First-principles data

Y3Sn2Ge3 (Cmcm, #63); r2SCAN+rVV10; total spin moment per formula unit: 0.00 μB
Ru2Pt (I4/mmm, #139); r2SCAN+rVV10; total spin moment per formula unit: 0.00 μB
rhombohedral bismuth selenide; rev-vdW-DF2; total spin moment per formula unit: 0.00 μB
Co2NiPd2Pt5Cu6 (P1, #1); DFT (PBEsol) (remark: another spin order may be lower); total spin moment per formula unit: 4.64 μB
IrS4 (P21/c); r2SCAN+rVV10; total spin moment per formula unit: 0.00 μB
Mn2Pd5Sn (Pbam, #55); r2SCAN meta-GGA; total spin moment per formula unit: 0.00 μB
Mo5N8 (Cmcm, #63); DFT (PBEsol); total spin moment per formula unit: 0.00 μB
Ge7Si25 (P1, #1); r2SCAN meta-GGA; total spin moment per formula unit: 0.00 μB
TiCoPtZn (F-43m, #216); LDA (VWN) (remark: not the ground state); total spin moment per formula unit: 0.82 μB
HgIn4As4Se (R3m, #160); r2SCAN+rVV10; total spin moment per formula unit: 0.00 μB
HoCoGe (Pnma, #62); r2SCAN meta-GGA (remark: 4f moments left out); total spin moment per formula unit: 0.00 μB
SrFe2O6 (P6_3/mcm, #193); N12 (remark: not the ground state); total spin moment per formula unit: 6.00 μB
Mn2VPO7 (Cm); PBEsol+U; total spin moment per formula unit: 10.00 μB
Rb3PdF5 (P4bm, #100); r2SCAN meta-GGA; total spin moment per formula unit: 0.00 μB
VCuCl2F (P2/m, #10); DFT (PBEsol); total spin moment per formula unit: 0.00 μB
TaMnFe2OsGe (Cmc2_1, #36); r2SCAN+rVV10; total spin moment per formula unit: 8.29 μB
GeSi7 (I-42m, #121); HSE06 hybrid DFT; total spin moment per formula unit: 0.00 μB
Sr3As4O12I2 (P-3, #147); r2SCAN+rVV10; total spin moment per formula unit: 0.00 μB
Bi2CrO5 (Cmc2_1, #36); PBE+U (remark: another spin order may be lower); total spin moment per formula unit: 2.0 μB
InMoS2 (P-6m2, #187); DFT (PBEsol); total spin moment per formula unit: 0.00 μB
Y6CoBi2 (P-62m); DFT-LDA; total spin moment per formula unit: 0.00 μB
NiB3 (Fmmm, #69); r2SCAN meta-GGA; total spin moment per formula unit: 0.00 μB
Mg4TeSe3 (R3m, #160); HSE06 hybrid DFT; total spin moment per formula unit: 0.00 μB
KPuCl5 (C2/c); r2SCAN+rVV10; total spin moment per formula unit: 4.00 μB
Sr17Ca12 (I-43m, #217); r2SCAN meta-GGA; total spin moment per formula unit: 0.72 μB
Fr2VI5 (Fmm2, #42); r2SCAN+U+rVV10; total spin moment per formula unit: 0.00 μB
TlAs4O6(N3) (P6/mmm, #191); r2SCAN+rVV10; total spin moment per formula unit: 0.00 μB
Na3MgAlSnO6 (C2, #5); r2SCAN meta-GGA; total spin moment per formula unit: 0.00 μB
Ba3Pt2Zn (Pnma, #62); r2SCAN meta-GGA; total spin moment per formula unit: 0.00 μB
Sr3Fe2O5 (Cmmm); r2SCAN+U; total spin moment per formula unit: 0.00 μB
TlCuF3 (I4/mcm); r2SCAN+rVV10; total spin moment per formula unit: 0.00 μB
Y3GaO6 (Cmc21); PBE0; total spin moment per formula unit: 0.00 μB